Br4 K1 Tl1 (Pnna), (101) slab, top layer K, then Br, from the bulk band edges / HSE06 hybrid DFT / CBM depth below vacuum 4.02 eV
Cr1 I6 Li1 Rb2, (10-10) surface slab, thickness t ≈ 14 Å (ordered-cell indices) / r2SCAN meta-GGA / CBM depth below vacuum 4.03 eV
ordered Sn0.75Ge0.25O2 (Immm), (011) slab, top layer 2 O, then SnGe, from the bulk band edges / HSE06 hybrid DFT / CBM depth below vacuum 6.31 eV
Cl18 Lu1 Nb6 (R-3), (10-11) slab, top layer Cl, then Lu, from the bulk band edges / HSE06 hybrid DFT / CBM depth below vacuum 5.22 eV
GaAl2P2Sb (I-4m2), (100) surface, 8.0 Å film / WC / CBM depth below vacuum 4.23 eV
Hg3 Se1 Te2 (I-4m2), (100) slab, film 6.8 angstroms in thickness / HSE03 / CBM depth below vacuum 4.19 eV
tetragonal perovskite barium titanate, (210) slab, top layer a half-occupied layer of BaO, then TiO2, from the bulk band edges / HSE06 hybrid DFT / CBM depth below vacuum 2.58 eV; vs experiment: BaTiO3 (P4mm): surface electron affinity 3.82 eV
O6 Rh2 Sr1 (P-31m), (0001) slab, top layer a half-occupied layer of Sr, then 3 O, from the bulk band edges / r2SCAN meta-GGA / CBM depth below vacuum 3.40 eV
Al1 Ga2 N1 P2 (I-4m2), (100) slab, film 3.6 angstroms in thickness / HSE06 hybrid DFT / CBM depth below vacuum 3.65 eV
Cu1 Lu1 O2 (R-3m), (11-20) slab, top layer Cu1 Lu1 O2, then Cu1 Lu1 O2, from the bulk band edges / r2SCAN meta-GGA / CBM depth below vacuum 1.54 eV
Cr1 Cu1 Mn1 O4 (Imma), (001) slab, top layer Mn2O4, then Cu, from the bulk band edges / r2SCAN meta-GGA / CBM depth below vacuum 5.12 eV
ordered In0.5Al0.5P (P-4m2), (100) slab, top layer InP, then AlP, from the bulk band edges / r2SCAN meta-GGA / CBM depth below vacuum 3.58 eV
CdMn2Br6, S substituting for Br in a sheet, 1 in 24 / DFT (PBEsol) / CBM depth below vacuum 5.47 eV
Ca1 O6 Rh1 Sr3 (R-3c), (02-21) slab, top layer O, then O, SrCaO (out of SrCaO2) and O, from the bulk band edges / r2SCAN meta-GGA / CBM depth below vacuum 4.14 eV
tin(II) phosphate (P21/c), (10-2) slab, top layer O, then O and 2 Sn, from the bulk band edges / HSE06 hybrid DFT / CBM depth below vacuum 2.34 eV
palladium(II) disulfate (P21/c), (12-1) slab, top layer a half-occupied layer of O, then 2 O, a half-occupied layer of O and SO2, from the bulk band edges / r2SCAN meta-GGA / CBM depth below vacuum 5.99 eV
Ga4 Hg1 Sb4 Te1 (R3m), (11-20) slab, top layer Ga4 Hg1 Sb4 Te1, then Ga4 Hg1 Sb4 Te1, from the bulk band edges / HSE06 hybrid DFT / CBM depth below vacuum 4.24 eV
Ba1 Co1 La2 S5 (I4/mcm), (102) slab, top layer La, then S, from the bulk band edges / r2SCAN meta-GGA / CBM depth below vacuum 3.65 eV
Rb2NiCl5 (I4mm), (100) surface, 14.1 Å film / r²SCAN+rVV10 / CBM depth below vacuum 6.03 eV
rubidium magnesium chloride (P63/mmc), (10-11) slab, top layer Cl (out of RbCl), then Mg, 2 Cl, Mg, RbCl3, Mg, 2 Cl, Mg, RbCl and RbCl3, from the bulk band edges / r²SCAN+rVV10 / CBM depth below vacuum 1.68 eV
Br2 Cs1 (I4/mmm), (110) slab, film 10.3 angstroms in thickness / MS1 / CBM depth below vacuum 3.07 eV
Se1 Te1 Zr1 (P63mc), nanosheet, number of layers: 1 / HSE06+D3(BJ) (remark: doubtful) / CBM depth below vacuum 4.74 eV
bismuth selenide (P21/m), (100) slab, top layer Se, then BiSe, from the bulk band edges / HSE06 hybrid DFT / CBM depth below vacuum 4.44 eV
Mg2 O1 S1 (Pmmn), (101) slab, top layer S, then MgO, from the bulk band edges / r2SCAN meta-GGA / CBM depth below vacuum 2.32 eV
Ag7PS6 (P213), (111) surface, ending in S (out of Ag3S) over 3 Ag and Ag, from the bulk band edges / HSE06 hybrid DFT / CBM depth below vacuum 4.00 eV
cotunnite-type barium fluoride, (100) slab, top layer F, then F and 2 Ba, from the bulk band edges / r2SCAN meta-GGA / CBM depth below vacuum 0.13 eV
Ba2 O6 Ti1 V1 (I4/mmm), (110) slab, top layer Ba2O2, then TiVO4, from the bulk band edges / HSE06 hybrid DFT / CBM depth below vacuum 1.04 eV
indium gallium zinc oxide (Cmcm), (010) slab, top layer a half-occupied layer of In2O4, then ZnGa, from the bulk band edges / r2SCAN meta-GGA / CBM depth below vacuum 5.27 eV
Ge1 K1 S4 Y1 (P21), (10-4) slab, top layer K (out of K2Y2), then S, a half-occupied layer of K2Y2, Ge, 3 S, S, 3 S, Ge, KY2 (out of K2Y2) and Ge, from the bulk band edges / r²SCAN+rVV10 / CBM depth below vacuum 1.45 eV
Ag1 S4 Sn2 Y1 (P2/m), (100) slab, top layer a half-occupied layer of AgSn, then 2 S, from the bulk band edges / r2SCAN meta-GGA / CBM depth below vacuum 3.15 eV
ordered Cd0.5Zn0.5O (Pna21), (100) slab, top layer CdZnO, then O, from the bulk band edges / HSE06 hybrid DFT / CBM depth below vacuum 4.97 eV
tin sesquiselenide (Pnma), (100) slab, top layer Sn (out of SnSe), then Se (out of SnSe), Se, Sn (out of SnSe), Se (out of SnSe) and SnSe, from the bulk band edges / HSE06 hybrid DFT / CBM depth below vacuum 4.17 eV